{"formula": "V5Si", "sg": "Cmmm", "xc": "PBEsol", "magnetic moment [μB/formula unit]": 0.00}
{"formula": "CuGaMoO5", "sg": "P21/c", "xc": "r2SCAN", "total spin moment [μB/formula unit]": 0.00}
{"formula": "Na14MnFeO9", "sg": "P3", "xc": "PBE+U", "net magnetic moment [μB/formula unit]": 0.12}
{"formula": "HgIn2S3I2", "sg": "C2", "xc": "r2SCAN+rVV10", "total spin moment [μB/formula unit]": 0.00}
{"formula": "Gd2Co3As", "sg": "R-3m", "xc": "r2SCAN", "net moment [μB/formula unit]": 0.00}
{"formula": "Cs3UF8", "sg": "P63mc", "xc": "r2SCAN+U", "net magnetic moment per formula unit [μB]": 1.00}
{"formula": "Sc2MoN3", "sg": "C222", "xc": "r2SCAN", "magnetic moment [μB/formula unit]": 0.00}
{"formula": "NaLiMnCl6", "sg": "P312", "xc": "r2SCAN+U", "magnetic moment [μB per formula unit]": 3.00}